Simulation summary

Within r²SCAN+U, rhombohedral MoRhF₆ (space group R3̄) is found to have a volumetric mass density of 5.09 g cm⁻³ and a signed distance to the hull of all other phases (positive above) of 8 meV per atom.